Simulation summary

Task: estimate the HSE result for YHfNO2 (space group I212121) (at 5 GPa).
Answer: longest distance from Y to its first shell of neighbours 2.350 Å and change in volume -2.414 %